α-MnMoO4 [C2/m] by r²SCAN => cell volume (Z = 8) 678.7 Å³